r²SCAN predicts that orthorhombic ZnSnN2 in Pna21 has a density of 6.54 g/cm³, an energy above competing phases of -71 meV/atom and a cohesive energy of 3.67 eV/atom.

r2SCAN+D4 predicts that WTe2 in Pnma has a density of 9.15 g/cm³ and a states at Fermi level of 0.13 per eV per atom. When WTe2 (orthorhombic, Pmn21) is measured, the density is 9.43 g/cm³ (298 K).

r²SCAN predicts that PbSO in P213 has a density of 7.849 g/cm³, a mean distance to the nearest neighbour of 2.406 Å, a lattice constant a of 6.000 Å, a mean distance from O to its 3 nearest neighbours of 2.218 Å and a mean distance from S to its 3 nearest neighbours of 2.787 Å.

r2SCAN+rVV10 gives Ba4SnI4 in C2/m a density of 4.45 g/cm³.